Calculated properties

Q: What does r2SCAN+rVV10 give for I2NpO8 [P2_1/c]?
A: The electron effective mass for density of states calculations is 11 mₑ, the Nc at 300 K is 9.1e+20 per cm³, the spacing of the two lowest conduction bands in the spin channel of the CBM is 0.00 eV, the energy offset to the CBM of the other spin channel is 0.52 eV, the hole DOS mass mdh is 30 mₑ and the effective valence band density of states (300 K) is 4.2e+21 per cm³.

Q: What does GW (G0W0 from HSE06) give for NiAs-type baria [P6_3/mmc]?
A: The calculated band gap is 4.12 eV.
Measurements on BaO (rocksalt, Fm-3m) find a band gap of 4.0 eV.

Q: What does DFT (r2SCAN) give for Ba2CuGa3Pd4 [P-4m2]?
A: The intensity reflection coefficient at 450 nm is 44 %, the intensity reflection coefficient at 550 nm is 56 %, the intensity reflection coefficient at 633 nm is 60 % and the intensity reflection coefficient at 650 nm is 60 %.

Task: estimate the DFT (r2SCAN) result for Ag8Ga3In2 [P2/m].
Answer: unscreened plasma frequency 5.46 eV, root-mean-square Fermi velocity 8.58 ×10⁵ m/s, ρ0 × λ 15.2 ×10⁻¹⁶ Ω m², smallest intraband plasma frequency 4.96 eV, highest plasma frequency ωp in any direction 5.83 eV and ρ × λ (best axis) 12.5 ×10⁻¹⁶ Ω m²

Task: estimate the r2SCAN+rVV10 result for AsCaSeY [R3m].
Answer: bulk/shear modulus ratio 1.42, longitudinal acoustic velocity 5.18 km/s, shear sound velocity 3.12 km/s, average elastic wave velocity vm 3.45 km/s, TD 350 K and minimum lattice thermal conductivity 0.74 W/(m·K)

Task: estimate the DFT (r2SCAN) result for AlCdLa3S7 [P6_3].
Answer: isochoric specific heat capacity (298 K) 0.352 J/g·K

Task: estimate the DFT (r2SCAN) result for Sm2Pt6P3 [I41/amd].
Answer: occupation n_5d per Sm atom 2.2, DOS-weighted average of E − EF over occupied Sm 5d states -3.58 eV, occupation n_5d per Pt atom 8.8, DOS-weighted average of E − EF over occupied Pt 5d states -3.90 eV, occupation n_3p per P atom 3.6 and DOS-weighted average of E − EF over occupied P 3p states -5.42 eV

Task: estimate the DFT (r2SCAN) result for CdRh2O4 [Fd-3m].
Answer: κL along a at 300 K (BTE, r2SCAN) 25.14 W/(m·K), lattice thermal conductivity along the b axis at 300 K (BTE, r2SCAN) 25.14 W/(m·K), κL along c at 300 K (r2SCAN-BTE) 25.14 W/(m·K), phonon mean free path at 50% cumulative lattice thermal conductivity at 300 K (BTE, r2SCAN) 117.6 nm, isotopically pure average lattice thermal conductivity at 300 K (r2SCAN, BTE) 25.45 W/(m·K) and 4ph scattering rate Γ_4ph normalised by the total rate for heat-carrying modes at 300 K (BTE with r2SCAN force constants) 4.0 %

Task: estimate the HSE06+D3(BJ) result for a neutral Hf-site vacancy (site 3 of 4) in Hf4S4Se6Ti [P3m1] (45-atom cell).
Answer: calculated largest gap near EF 0.581 eV and calculated energy of the lowest unoccupied state relative to the highest occupied state 0.581 eV

Task: estimate the DFT (r2SCAN) result for the (100) surface of LiCaSb [Pnma] (ending in Ca over Li, from the bulk band edges).
Answer: VBM depth below vacuum 2.01 eV

Task: estimate the DFT (PBEsol) result for CGeSi2 [Fmm2].
Answer: near-Fermi-level density of states (DOS, window half-width ≈ 0.2 eV) 0.074 states/eV per atom

Q: What does DFT (r2SCAN) give for PbS7SeZn7 [P3m1]?
A: The ΔEf is -0.87 eV per atom.

Task: estimate the DFT (r2SCAN) result for La2NVZn [P4/mmm].
Answer: largest sphere-integrated spin magnetic moment 1.47 Bohr magnetons

Q: What does r2SCAN+rVV10 give for amorphous Si58Al15B14Sr13 oxynitride with 36% N (remark: a learned potential made the glass)?
A: The site-averaged Al Born charge is 2.69 e, the site-averaged B Born charge is 2.03 e, the site-averaged N Born charge is -2.14 e, the site-averaged O Born charge is -1.84 e, the site-averaged Si Born charge is 3.15 e and the site-averaged Sr Born charge is 2.48 e.

Task: estimate the GW (G0W0 from r2SCAN) result for In2O11Si4 [P-1].
Answer: calculated Eg^dir 4.936 eV

Task: estimate the DFT (r2SCAN) result for MoPdRh [I4mm] (remark: metallic, and in good metals electrons carry most of the heat).
Answer: bulk/shear modulus ratio 2.30, longitudinal acoustic velocity 5.68 km/s, shear sound velocity 2.98 km/s, average elastic wave velocity vm 3.33 km/s, TD 405 K and minimum lattice thermal conductivity 1.1 W/(m·K)

Q: What does r2SCAN+DMFT at 600 K with a fixed double counting give for Al6FeSi2 [P-62m]?
A: The magnetic-ion share of the DMFT DOS at the gap edge where that share is smaller (0 if gapless or if a wide band sets the gap) is 0.00 % and the DMFT average long-lived local moment per Fe atom is 0.26 Bohr magnetons.

Task: estimate the r2SCAN+SOC result for free carriers (electrons) in Cu2HgS2Se2Sn [C2] (remark: The undoped crystal's own electrons and holes change the coefficient by 10 μV/K or more up to 10¹⁸ per cm³ at 300 K, up to 10¹⁹ at 600 K and up to 10¹⁹ at 900 K, and the second set's often at heavier doping and lower temperature too. Those values hang on the gap, and on giving electrons and holes the same relaxation time. r2SCAN can close a real gap. HSE06 gives these bands a gap of 0.49 eV).
Answer: peak thermoelectric power factor per relaxation time at 300 K 3.0 ×10¹⁰ W/(m K² s), peak thermoelectric power factor per relaxation time at 600 K 10 ×10¹⁰ W/(m K² s) and peak thermoelectric power factor per relaxation time at 900 K 19 ×10¹⁰ W/(m K² s)

Q: What does rigid-ion Morse (force field) give for BaSrZr2O6 [P-6m2]?
A: The maximum zone-centre vibrational frequency of the computational cell is 978.0 cm-1.

Task: estimate the DFT (r2SCAN) result for Ba3HfO5 [P4/mmm].
Answer: theoretical density 6.89 g/cm³, signed distance to the hull of all other phases (positive above) 12 meV/atom and cohesive energy per atom 6.23 eV per atom

Q: What does DFT (r2SCAN) give for Bi2Ti2O7 (bismuth pyrotitanate) [Ima2]?
A: The atomic volume is 13.0 A^3/atom.

Q: What does SevenNet-l3i5 (machine-learned potential) give for HfSe8Si3 [C2/m]?
A: The ΔEf is -0.39 eV per atom.

Task: estimate the r2SCAN+rVV10 result for AcNaPo2 [R-3m].
Answer: maximum phonon wavenumber 154 cm-1, highest zone-centre LO frequency 154 cm-1, DOS-weighted average phonon frequency ωav 80 cm-1, Debye temperature ΘD based on the mean phonon frequency ⟨ω⟩ 154 K, widest gap in the phonon density of states 0 cm-1 and vibrational zero-point energy 14.9 meV/atom

Task: estimate the DFT (r2SCAN) result for AgGa2La [Pnma].
Answer: occupation n_5d per La atom 2.3, DOS-weighted average of E − EF over occupied La 5d states -2.83 eV, occupation n_4f per La atom 0.2, DOS-weighted average of E − EF over occupied La 4f states -1.83 eV, occupation n_4d per Ag atom 9.7 and DOS-weighted average of E − EF over occupied Ag 4d states -5.34 eV

Task: estimate the hybrid DFT (HSE06) result for Ag2Se5Sr2U [C2/m].
Answer: calculated band gap 1.82 eV

Q: What does DFT (r2SCAN) give for GdY2PtAu2In3 [Amm2]?
A: The first-neighbor distance r(Pt–In) is 2.78 Å, the first-neighbor distance r(Au–In) is 2.91 Å, the first-neighbor distance r(Y–Au) is 3.06 Å and the first-neighbor distance r(Gd–Au) is 3.08 Å.

Q: What does r2SCAN+U give for CoMn2O24P6V3 [P1]?
A: The occupation n_3p per P atom is 1.0, the centre of gravity of the occupied P 3p states with respect to the top of the valence band is -6.52 eV, the occupation n_2p per O atom is 5.0 and the centre of gravity of the occupied O 2p states with respect to the top of the valence band is -4.35 eV.

Q: What does DFT (r2SCAN) give for Mg7Zr [P-6m2]?
A: The D(EF) is 0.57 per eV per atom.

Task: estimate the MACE-MPA-0 (machine-learned potential) result for CHfNZr [I-4m2].
Answer: min. optical phonon freq. at Γ (imag. as negative) 137.1 cm-1

Q: What does DFT (r2SCAN) give for Au2Ca3Sn4 [C2/m]?
A: The atomic volume is 25.4 A^3/atom.

Q: What does r2SCAN+U give for Ba2CaCr2O6 [I4/mmm] (remark: without LO-TO splitting)?
A: The top zone-centre optical mode is 615 cm-1.

Task: estimate the SevenNet-l3i5 (machine-learned potential) result for Ag2AlFeS4 [I-4].
Answer: ΔEf -0.48 eV per atom